Computed values

With r²SCAN, we obtain for electron self-trapping in In3GaO6 in Ia-3, #206 (remark: no self-trapped carrier was found) a self-trapping energy of 0.00 eV.
With r²SCAN, we obtain for electron self-trapping in La6MoO12 in R-3, #148 a self-trapping energy of 0.79 eV, an E_c − E_t of 1.70 eV and a structural distortion energy ΔE_dist of 0.91 eV.
With r²SCAN, we obtain for a self-trapped hole polaron in Ag2BeSiSe4 in I-4, #82 (remark: no self-trapped carrier was found) a self-trapping energy of 0.00 eV.
With r2SCAN+rVV10, we obtain for a self-trapped hole polaron in Mg3CdTe4 in P-4m2, #115 (remark: no self-trapped carrier was found) a self-trapping energy of 0.00 eV.
With r2SCAN+rVV10, we obtain for electron self-trapping in Mg4SnSe6 in Cc, #9 (remark: no self-trapped carrier was found) a self-trapping energy of 0.00 eV.
With r²SCAN, we obtain for electron self-trapping in BaTiO3 in C222_1, #20 a self-trapping energy of 0.15 eV, an E_c − E_t of 0.74 eV and a structural distortion energy ΔE_dist of 0.59 eV.
With r2SCAN+rVV10, we obtain for electron self-trapping in CdGaSbSe in R3m, #160 (remark: no self-trapped carrier was found) a self-trapping energy of 0.00 eV.
With r²SCAN, we obtain for electron self-trapping in Ga2AlN3 in Imm2, #44 (remark: no self-trapped carrier was found) a self-trapping energy of 0.00 eV.
Calculations on electron self-trapping in Mg2HgTe3 in Cc, #9 with r2SCAN+rVV10 (remark: no self-trapped carrier was found) yield a self-trapping energy of 0.00 eV.
Calculations on electron self-trapping in Y4GeO8 in Pnma, #62 with r²SCAN yield a self-trapping energy of 0.99 eV, an E_c − E_t of 3.03 eV and a structural distortion energy ΔE_dist of 2.04 eV.